Calculated properties

[PBE] Cl2NTa2 in P-3m1: magnetic moment = 0.00 μB per formula unit